Simulation summary

r²SCAN run on Mg-Pd-Pt-In compound MgPdPtIn [F-43m] finished: wavelength (dip in reflectance) = 440 nm, reflectance (dip in reflectance) = 33 %
r²SCAN run on Sr-Rh-Sn compound SrRh₂Sn [P6₃/mmc] finished: wavelength (dip in reflectance) = 520 nm, reflectance (dip in reflectance) = 41 %